Simulation summary

When Zn₁₁IrCa (C2/m) is calculated with DFT-r2SCAN, the NN Zn–Zn separation is 2.54 angstrom, the shortest Ir–Zn bond length is 2.55 angstrom and the shortest Ca–Zn bond length is 3.13 angstrom. When Zn₈CuTi₂ (C2/m) is calculated with DFT-r2SCAN, the shortest Cu–Zn bond length is 2.51 angstrom, the NN Zn–Zn separation is 2.55 angstrom and the shortest Ti–Zn bond length is 2.65 angstrom.